Simulation summary

When cubic ordered Cd0.25Hg0.75Te (P-43m) is calculated with PET-OMAD-S (machine-learned potential), the volume of the unit cell is 276.4 Å³ and the number of atoms in the cell is 8.
When cubic AlZn3 (Pm-3m) is calculated with BEEF-vdW, the volume of the unit cell (Z = 1) is 63.74 Å³ and the volume per atom is 15.94 Å³.
We ran PBEsol on monoclinic Cu5Ag2Pt (Cm) and found that its volume of the unit cell is 213.0 Å³ and its number of atoms in the cell is 16.
When nickel is calculated with PW91 (remark: doubtful), the volume of the unit cell is 43.35 Å³, the number of atoms in the cell is 4 and the volume per atom is 10.84 Å³.
We ran r2SCAN on hexagonal Pb3NiEr5 (P63/mcm) and found that its volume of the unit cell (18 atoms) is 466.4 Å³.
When trigonal NiAuF6 (P3) is calculated with r2SCAN+rVV10, the volume of the unit cell is 289.3 Å³ and the number of formula units Z is 3.
We ran GFN1-xTB (tight binding) on tetragonal Pb4ZnSe4Te (I4mm) and found that its volume of the unit cell is 528.6 Å³ and its number of formula units Z is 2.
When 3R-WS2 (R3m) is calculated with r2SCAN+D4, the volume of the unit cell (hexagonal axes) is 164.1 Å³ and the number of atoms in the cell is 9.
When tetragonal HgBeS2 (P-4m2) is calculated with PBEsol, the volume of the unit cell is 76.48 Å³, the number of formula units Z is 1 and the volume per atom is 19.12 Å³.
We ran rSCAN on chalcopyrite copper gallium telluride and found that its volume of the unit cell (16 atoms) is 436.0 Å³.
We ran r2SCAN+rVV10 on tetragonal ordered Cs0.5Rb0.5ScO2 (P4mm) and found that its volume of the unit cell is 144.8 Å³ and its number of atoms in the cell is 8.
We ran r2SCAN on triclinic BaB2SiTe6 (P1) and found that its volume of the unit cell (10 atoms) is 295.8 Å³.
When orthorhombic Zn5IrTi2 (Pbam) is calculated with r2SCAN, the volume of the unit cell (16 atoms) is 231.8 Å³ and the volume per atom is 14.49 Å³.
When ZrICl (Pnma) is calculated with HSEsol, the volume of the unit cell is 667.0 Å³ and the number of formula units Z is 8.
When orthorhombic Co2SrSi2O7 (Pmn21) is calculated with PBE+U, the volume of the unit cell (24 atoms) is 329.0 Å³.
We ran r2SCAN+rVV10 on tetragonal Mn3Cu2Te4 (I-42m) and found that its volume of the unit cell is 459.2 Å³ and its number of atoms in the cell is 18.
When HfTi3Al8 (Cm) is calculated with PET-OMat-S (machine-learned potential), the volume of the unit cell is 393.6 Å³ and the number of atoms in the cell is 24.
When hexagonal NbTi5 (P6/mmm) is calculated with PBEsol, the volume of the unit cell (6 atoms) is 100.3 Å³.
When monoclinic AlRbS2 (C2/c) is calculated with r2SCAN, the volume of the unit cell is 456.2 Å³, the number of formula units Z is 4 and the volume per atom is 28.51 Å³.
We ran r2SCAN on tetragonal RhHf2 (I4/mcm) and found that its volume of the unit cell is 232.0 Å³, its number of formula units Z is 4 and its volume per atom is 19.33 Å³.
We ran HSEsol on CuAu-type IrNb and found that its volume of the unit cell is 30.68 Å³ and its number of formula units Z is 1.
We ran r2SCAN on wurtzite MgTe (P63mc) and found that its volume of the unit cell is 135.2 Å³ and its number of formula units Z is 2.
We ran r2SCAN on Mo2S3 (P21/m) and found that its volume of the unit cell is 167.1 Å³ and its number of atoms in the cell is 10.
We ran SevenNet-l3i5 (machine-learned potential) on rhombohedral SnFe6LiGe3 (R3m) and found that its volume of the unit cell (hexagonal axes, Z = 3) is 453.1 Å³.